DFT results

Formula	Theory	Remark	n-SBH [eV]	p-SBH [eV]
TiRe on InGaAs2(001)	r2SCAN with HSE06 band edges	this method failed its lab check	-0.22	0.74
RhSi on CdSe(0001)	r2SCAN with HSE06 band edges	this method failed a lab check: a barrier's change between two contacts on one III–V crystal; this method failed a lab check: a barrier's change between two nitrides or other such compounds on Si or Ge	-0.16	1.58
fcc Pt(110) on cubic InSb(110)	r2SCAN+rVV10 with HSE06 band edges	this method failed a lab check: a barrier's change between two metals on one substrate	-0.152	0.240
hexagonal PdTe(10-10) on cubic BAs(110)	r2SCAN+rVV10 with HSE06 band edges	this method failed a lab check: a barrier's change between two metals on one substrate	1.45	0.308